First-principles data

Within r2SCAN+rVV10, C2H10Co2F4N2O6P2 (space group C2/c, no. 15) is found to have a hole mass (at 19° from [101]) of 10 m_e.

Substitutional Ti on the In site (site 2 of 5) in In5AlP2As4 (space group P3m1, no. 156) (5% Ti-doped) was studied in TASK, where its net spin moment of the cell equals 1 μB and its largest spin moment on one atom equals 1.024 μB.

Within DFT-r2SCAN, Sr2Au3Ga4Sn (space group P-4m2, no. 115) is found to have a Young's modulus of 62.2 GPa, a Poisson ratio of 0.36, a density of 8.77 g/cm³ and a hydrostatic bulk modulus of 71.2 GPa.

Within DFT-r2SCAN, TaVGaC (space group P6_3mc, no. 186) is found to have an electrons per atom (filled shells, Ta 5d) of 3.9, a band centre from the Fermi level (filled shells, Ta 5d) of -3.59 eV, an electrons per atom (filled shells, V 3d) of 3.9, a band centre from the Fermi level (filled shells, V 3d) of -2.67 eV, an electrons per atom (filled shells, Ga 4s) of 1.1 and a band centre from the Fermi level (filled shells, Ga 4s) of -6.69 eV.

BeCdSi2P4 (space group I-4, no. 82) was studied in DFT-r2SCAN, where its bulk over shear modulus equals 1.62, its longitudinal sound speed equals 7.05 km/s, its transverse sound speed equals 4.10 km/s, its mean sound speed equals 4.55 km/s, its Debye temperature equals 509 K and its minimum lattice thermal conductivity equals 1.2 W/(m K).

CsInGeCl6 (space group P312) was studied in r2SCAN+rVV10 shifted to the HSE06 gap, where its onset of direct absorption at 1 per μm equals 4.16 eV, its calculated onset above band gap equals 0.22 eV, its onset of direct absorption at 10 per μm equals 5.15 eV, its direct absorption at 589 nm equals 0.00 per μm and its efficiency of an ideal solar cell 0.5 μm thick by direct absorption equals 0.0 %.

Within DFT-r2SCAN, YTaNbIr2 (space group I-4m2, no. 119) is found to have a shear modulus of 60.7 GPa, a Young's modulus of 163 GPa, a Poisson ratio of 0.35, a density of 12.1 g/cm³, a hydrostatic bulk modulus of 177 GPa and a universal anisotropy index of 0.04.

Within r2SCAN+U, FeTiO3F (space group Cc, no. 9) is found to have a calculated band gap of 2.61 eV.